Computed values

Rb2HfAs2S6 in P-3
functional: r²SCAN+rVV10
formation energy: -1.08 eV atom⁻¹

FePt5 in C2/m
functional: r2SCAN
formation energy: -0.19 eV atom⁻¹